Rh4Zn2GaSi (P4/mmm)
functional: r2SCAN
volume per atom: 13.0 A^3/atom